| Formula | Symmetry | Theory | ε′(633 nm) | ε″(633 nm) |
|---|---|---|---|---|
| rhombohedral IrPd₃Se₈ | R3̄m | r²SCAN+rVV10 | 3.1 | 19 |
| monoclinic Al₄Au₇Y₃ | C2/m | r2SCAN meta-GGA | -6.7 | 17 |
| trigonal Ni₂P₂V | P3̄m1 | r2SCAN meta-GGA | 0.67 | 18 |
| orthorhombic Mg₃RhSn₂ | Immm | r2SCAN meta-GGA | -2.5 | 15 |
| orthorhombic AlCo₂ | Cmmm | r2SCAN meta-GGA | -6.6 | 15 |
| trigonal Au₃Ca₄Pd₂ | P3̄m1 | r2SCAN meta-GGA | -10 | 11 |
| SmMn2Si2 | I4/mmm | r2SCAN meta-GGA | 13 | 17 |
| rhombohedral Co₃Cu₃S₈ | R3̄m | r2SCAN meta-GGA | 7.1 | 14 |
| Ca4RhN | C2/c | r2SCAN meta-GGA | -0.24 | 9.4 |
| Nb2Au | I4/mmm | r2SCAN meta-GGA | -5.5 | 27 |
| tetragonal AgGa₂InLa | I4̄m2 | r2SCAN meta-GGA | 4.5 | 22 |
| orthorhombic Ga₂In₂Pd₃ | Immm | r2SCAN meta-GGA | -5.0 | 21 |
| tetragonal Ac₂AuO₂ | I4/mmm | r2SCAN meta-GGA | 2.8 | 0.28 |
| tetragonal Ba₂Ga₄PdPt₃ | P4̄m2 | r2SCAN meta-GGA | -8.2 | 14 |
| monoclinic Al₂PaRe | P2₁/m | r2SCAN meta-GGA | 7.4 | 29 |
| tetragonal AlBi₃Hf₂ | P4̄m2 | r2SCAN meta-GGA | 13 | 17 |
| tetragonal GaTaY | P4/nmm | r2SCAN meta-GGA | -2.5 | 19 |
| orthorhombic Al₅Pt₃Sr₂ | Ibam | r2SCAN meta-GGA | -7.1 | 14 |
| orthorhombic Pd₅Ti | Cmmm | r2SCAN meta-GGA | -5.3 | 44 |
| orthorhombic Ir₂Mo | Pnma | r2SCAN meta-GGA | 12 | 42 |
| orthorhombic B₄Nb₂V | Immm | r2SCAN meta-GGA | 4.2 | 19 |
| Pu2H3Cl | P-3m1 | r2SCAN meta-GGA | 5.9 | 8.2 |
| LaIrZnGe2 | I-4m2 | r2SCAN meta-GGA | 3.4 | 19 |
| tetragonal Fe₃Rh | P4/mmm | r2SCAN meta-GGA | 4.1 | 24 |